Simulation summary

Sr(111) on ScN(001) (rock salt structure) by r2SCAN+rVV10 with HSE06 band edges → barrier height Φ_Bn -0.55 eV
Pm-3m MgAg(110) on P4mm BaTiO3(110) by r2SCAN+rVV10 with HSE06 band edges (remark: this method failed a lab check: a barrier's change between two metals on one substrate) → barrier height Φ_Bn 0.0373 eV, barrier height Φ_Bp 3.25 eV
Eu/AlN(0001) interface by r2SCAN with HSE06 band edges (remark: this method failed its lab check) → barrier height Φ_Bn 1.43 eV, barrier height Φ_Bp 4.18 eV
LaRu2(111) (Fd-3m) on a Lu2Si2O7(110) (C2/m) substrate by r2SCAN+rVV10 with HSE06 band edges (remark: this method failed a lab check: a barrier's change between two metals on one substrate) → barrier height Φ_Bn 1.59 eV, barrier height Φ_Bp 5.14 eV
Td-MoTe2 contact to 1L-GaTe by r2SCAN+rVV10 with HSE06 band edges (remark: this method failed a lab check: a barrier's change between two contacts, against spectra) → barrier height Φ_Bn 1.249 eV, barrier height Φ_Bp 0.874 eV
Im-3m Cr(100) on Pm-3m BaZrO3(100) by r2SCAN+rVV10 with HSE06 band edges (remark: this method failed a lab check: a barrier's change between two metals on one substrate) → barrier height Φ_Bn 0.458 eV, barrier height Φ_Bp 4.22 eV
Cmc21 WP2(010) on R-3m CsICl2(10-11) by r2SCAN+rVV10 with HSE06 band edges (remark: this method failed a lab check: a barrier's change between two metals on one substrate) → barrier height Φ_Bn 0.44 eV, barrier height Φ_Bp 2.77 eV
anatase-structured TiO2(101)–Pb(111) interface by r2SCAN+rVV10 with HSE06 band edges → barrier height Φ_Bn 0.238 eV
LaB6(111) (Pm-3m) on a CaPdF6(01-12) (R-3) substrate by r2SCAN+rVV10 with HSE06 band edges (remark: this method failed a lab check: a barrier's change between two metals on one substrate) → barrier height Φ_Bn 0.81 eV, barrier height Φ_Bp 3.62 eV
monolayer SnS on As(0001) by r2SCAN+rVV10 with HSE06 band edges (remark: this method failed a lab check: a barrier's change between two contacts, against spectra) → barrier height Φ_Bn 1.19 eV, barrier height Φ_Bp 0.948 eV
Pt/CdSe(0001) interface by r2SCAN with HSE06 band edges (remark: this method failed a lab check: a barrier's change between two contacts on one III–V crystal; this method failed a lab check: a barrier's change between two nitrides or other such compounds on Si or Ge) → barrier height Φ_Bn -0.251 eV, barrier height Φ_Bp 1.67 eV [measured: Pt on CdSe: Schottky barrier for electrons = 0.37 eV (300 K, n-type)]
Au(100) (Fm-3m) on a BiInO3(110) (Pna2_1) substrate by r2SCAN+rVV10 with HSE06 band edges (remark: this method failed a lab check: a barrier's change between two metals on one substrate) → barrier height Φ_Bn 2.10 eV, barrier height Φ_Bp 1.73 eV
Ta(110) on MgF2(110) (rutile structure) by r2SCAN+rVV10 with HSE06 band edges → barrier height Φ_Bn 2.66 eV
WO3(−101)–Re(0001) interface by r2SCAN+rVV10 with HSE06 band edges → barrier height Φ_Bn -0.00909 eV
WSi2(101) (I4/mmm) on a ZnGeP2(110) (I-42d) substrate by r2SCAN+rVV10 with HSE06 band edges (remark: this method failed a lab check: a barrier's change between two metals on one substrate) → barrier height Φ_Bn 0.953 eV, barrier height Φ_Bp 0.915 eV
Pm-3m ScPt(110) on P213 RuGe(110) by r2SCAN+rVV10 with HSE06 band edges (remark: this method failed a lab check: a barrier's change between two metals on one substrate) → barrier height Φ_Bn 0.36 eV, barrier height Φ_Bp 0.19 eV
SrF2(111)–AgMg(110) interface by r2SCAN+rVV10 with HSE06 band edges → barrier height Φ_Bn 2.30 eV
YZn3/c-BN(110) interface by r2SCAN with HSE06 band edges (remark: this method failed its lab check) → barrier height Φ_Bn 2.60 eV, barrier height Φ_Bp 3.19 eV
VS2 contact to 1L-ZrSe2 by r2SCAN+rVV10 with HSE06 band edges (remark: this method failed a lab check: a barrier's change between two contacts, against spectra) → barrier height Φ_Bn 0.600 eV, barrier height Φ_Bp 0.442 eV
LuIr2(100) (Fd-3m) on an As2O5(100) (P2_12_12_1) substrate by r2SCAN+rVV10 with HSE06 band edges (remark: this method failed a lab check: a barrier's change between two metals on one substrate) → barrier height Φ_Bn 0.08 eV, barrier height Φ_Bp 3.71 eV
amorphous Y0.6La0.4O1.5 on 4H-SiC by r2SCAN with hybrid band edges (remark: a learned potential made the glass; this method failed a lab check: barrier for electrons) → conduction band offset (Y0.6La0.4O1.5 relative to 4H-SiC) -0.07 eV
cobalt substitution for nickel at the type B interface between NiSi2(111) and Si(111), sheet concentration of 1.95×10¹⁴ atoms/cm² by HSE06 hybrid DFT (remark: an idealized interface; the same calculation in r2SCAN failed its lab check) → electron SBH 1.03 eV, barrier height for hole injection from the contact 0.12 eV
Ti(10-10) (P6_3/mmc) on a PdS(001) (P4_2/m) substrate by r2SCAN+rVV10 with HSE06 band edges (remark: this method failed a lab check: a barrier's change between two metals on one substrate) → barrier height Φ_Bn -0.15 eV, barrier height Φ_Bp 1.03 eV
Al(110) contact to 1L-MoSSe (Se side down) by r2SCAN+rVV10 with HSE06 band edges (remark: this method failed a lab check: a barrier's change between two contacts, against spectra) → barrier height Φ_Bn 0.562 eV, barrier height Φ_Bp 1.39 eV
V(100) contact to 1L-h-BN by r2SCAN+rVV10 with HSE06 band edges → barrier height Φ_Bn 1.988 eV, barrier height Φ_Bp 3.632 eV
Pm-3m YZn(100) on Fm-3m CaO(100), fit 2 by r2SCAN+rVV10 with HSE06 band edges (remark: this method failed a lab check: a barrier's change between two metals on one substrate) → barrier height Φ_Bn 1.91 eV, barrier height Φ_Bp 3.41 eV
Ag(111) (Fm-3m) on a HfO2(001) (P4_2/nmc) substrate by r2SCAN+rVV10 with HSE06 band edges (remark: this method failed a lab check: a barrier's change between two metals on one substrate) → barrier height Φ_Bn 1.64 eV, barrier height Φ_Bp 4.67 eV
monolayer WS2 on Ga(010) by r2SCAN+rVV10 with HSE06 band edges (remark: this method failed a lab check: a barrier's change between two contacts, against spectra) → barrier height Φ_Bn 0.696 eV, barrier height Φ_Bp 1.37 eV
AuSn(10-10) (P6_3/mmc) on a Sr3Ti2O7(001) (I4/mmm) substrate by r2SCAN+rVV10 with HSE06 band edges (remark: this method failed a lab check: a barrier's change between two metals on one substrate) → barrier height Φ_Bn 0.338 eV, barrier height Φ_Bp 3.11 eV
WN(10-10) (P-6m2) on a Si(100) (Fd-3m) substrate by r2SCAN+rVV10 with HSE06 band edges (remark: this method failed a lab check: a barrier's change between two metals on one substrate) → barrier height Φ_Bn 0.516 eV, barrier height Φ_Bp 0.600 eV
monolayer MoSSe (S side down) on TiN(100) by r2SCAN+rVV10 with HSE06 band edges (remark: this method failed a lab check: a barrier's change between two contacts, against spectra) → barrier height Φ_Bn 0.135 eV, barrier height Φ_Bp 1.81 eV
CoSi(110) (P2_13) on a La3TaO7(001) (Cmcm) substrate by r2SCAN+rVV10 with HSE06 band edges (remark: this method failed a lab check: a barrier's change between two metals on one substrate) → barrier height Φ_Bn 1.80 eV, barrier height Φ_Bp 3.12 eV